Simulation summary

tetragonal MnPd₄Cu₄ [I4/mmm, #139]
functional: r²SCAN
conventional cell volume: 241.0 Å³
number of atoms in the cell: 18

TaRu4NiAl2 [R-3m]
functional: GGA-PBEsol
unit cell volume (hexagonal axes): 323.2 Å³
number of atoms in the cell: 24

ScMgRh2Ga2 [P-3m1]
functional: r²SCAN
unit-cell volume (Z = 1): 94.62 Å³
volume per atom: 15.77 Å³

cubic MgTaPt₂ [Fm3̄m, #225]
functional: HSE
unit cell volume: 259.8 Å³
number of formula units Z: 4

hexagonal TiTa [P6̄m2, #187]
functional: EAM (force field)
unit cell volume (Z = 1): 35.41 Å³

B2NP [R-3m]
functional: BLYP
unit cell volume (hexagonal axes, Z = 3): 98.78 Å³

cubic MgY₂Al [Fm3̄m, #225]
functional: AM05
cell volume: 389.9 Å³
number of formula units Z: 4

WTaGe2Si2 [F222]
functional: r²SCAN
unit cell volume (24 atoms): 360.2 Å³

orthorhombic VNbCN [Pmm2, #25]
functional: GGA-PBEsol
unit cell volume (Z = 1): 39.38 Å³

monoclinic K₂LuInO₄ [P2/m, #10]
functional: vdW-DF-cx
unit cell volume: 118.9 Å³
number of atoms in the cell: 8

PdAg3Au3In5 [P3m1]
functional: GGA-PBEsol
cell volume (12 atoms): 253.3 Å³

orthorhombic Sr₂CeO₄ [Pbam, #55]
functional: r²SCAN
volume of the conventional unit cell: 228.8 Å³
number of formula units Z: 2
volume per atom: 16.34 Å³

tetragonal CaFeRuSi₂ [I4̄m2, #119]
functional: r²SCAN
unit cell volume: 162.6 Å³
number of atoms in the cell: 10
volume per atom: 16.26 Å³

CuCrO2 [C2/m]
functional: SevenNet-l3i5 (machine-learned potential)
remark: doubtful
cell volume V (8 atoms): 91.86 Å³

rhombohedral SrCa₃Ag₆In₂ [R3m, #160]
functional: HSE
volume of the conventional unit cell (hexagonal axes): 871.5 Å³
number of formula units Z: 3
volume per atom: 24.21 Å³

monoclinic Co₃O₂(BO₃) [P2/m, #10]
functional: r²SCAN+U
conventional cell volume (Z = 2): 169.0 Å³

Nb2VFe [P4/mmm]
functional: r²SCAN
cell volume V (Z = 1): 59.80 Å³

cubic MnHg₃Se₄ [P4̄3m, #215]
functional: GGA-PBEsol
unit cell volume: 220.7 Å³
number of formula units Z: 1
volume per atom: 27.59 Å³

orthorhombic SrBaTi₂O₆ [Amm2, #38]
functional: r²SCAN
unit cell volume: 249.3 Å³
number of atoms in the cell: 20
volume per atom: 12.46 Å³

monoclinic BiMgSe₂I [C2/m, #12]
functional: r²SCAN+rVV10
unit cell volume: 559.6 Å³
number of formula units Z: 4

B2 SiRu
functional: PET-OMat-S (machine-learned potential)
unit cell volume: 25.31 Å³
number of formula units Z: 1

Cs2ZrBr5I [I4mm]
functional: r²SCAN
volume of the conventional unit cell (Z = 2): 696.5 Å³

tetragonal Ta₃W₂ [I4/mmm, #139]
functional: r²SCAN+SOC
cell volume V: 170.3 Å³
number of formula units Z: 2

tetragonal Rh₂TiIn [P4/mmm, #123]
functional: r²SCAN
unit cell volume: 62.32 Å³
number of atoms in the cell: 4